Simulation summary

[r²SCAN] orthorhombic Ni3SeS2 [Imm2]: volume of the conventional unit cell = 200.2 Å³, number of atoms in the cell = 12, volume per atom = 16.68 Å³
[MS2] cubic FeSi2 (iron silicide) [Fm-3m]: conventional cell volume = 154.5 Å³, number of formula units Z = 4, volume per atom = 12.88 Å³
[PET-OMat-S+D3(BJ) (machine-learned potential)] monoclinic ZrS3 (zirconium sulfide) [P21/m]: volume of the unit cell (8 atoms) = 161.2 Å³
[optB88-vdW] Al4AsSb3 [Pmm2]: volume of the unit cell = 226.7 Å³, number of formula units Z = 1, volume per atom = 28.33 Å³
[r2SCAN+rVV10] EuGe15SiTe31 [P1]: volume of the conventional unit cell (48 atoms) = 1601 Å³
[PET-OMat-S (machine-learned potential)] 2H-AgCoO2: cell volume = 89.28 Å³, number of atoms in the cell = 8
[r²SCAN] orthorhombic SrSi6N8 [Imm2]: conventional cell volume (Z = 2) = 352.2 Å³
[r²SCAN] orthorhombic Y3ScCSb2 [Immm]: unit cell volume (14 atoms) = 338.2 Å³, volume per atom = 24.16 Å³